DFT results

ZrAl$_2$Ba$_3$O$_8$ [P$\bar{3}$m1] / r2SCAN / bulk modulus B: 110 GPa
Ni$_3$Mo [P6$_3$/mmc] / PBEsol / bulk modulus B: 255 GPa
YAg2Si2 [I4/mmm] / r2SCAN / bulk modulus B: 106 GPa
Fe3Co2 [R-3m] / r2SCAN / bulk modulus B: 194 GPa
V$_6$BaO$_{11}$ [P6$_3$/mmc] / AM05, Reuss's bound, as under hydrostatic pressure / bulk modulus B: 179 GPa
AlZn$_4$Sr$_2$Ge$_3$ [P$\bar{4}$m2] / r2SCAN / bulk modulus B: 65 GPa
AgSc5Se8 [F-43m] / r2SCAN+rVV10 / bulk modulus B: 67 GPa
SnZn$_2$Se$_4$ [P$\bar{4}$2m] / r2SCAN+rVV10 / bulk modulus B: 46 GPa
Al$_2$Mn$_3$B$_2$ [Cmmm] / r2SCAN (remark: doubtful) / bulk modulus B: 116 GPa
PbCo$_2$Fe [Fm$\bar{3}$m] / BEEF-vdW / bulk modulus B: 128 GPa
AlCdSbSe [Pmn2$_1$] / r2SCAN+rVV10 / bulk modulus B: 53 GPa
Zn$_2$CuSr$_2$ [C2/m] / r2SCAN / bulk modulus B: 34 GPa
AlRuCrV [F$\bar{4}$3m] / r2SCAN / bulk modulus B: 185 GPa
CuSc$_2$Mg$_2$ [I4/mmm] / PBEsol / bulk modulus B: 57 GPa
Ni$_2$GdP$_2$ [I4/mmm] / r2SCAN / bulk modulus B: 152 GPa
MnFe3Ni2Ge2 [Fmmm] / MACE-MPA-0 (machine-learned potential) / bulk modulus B: 156 GPa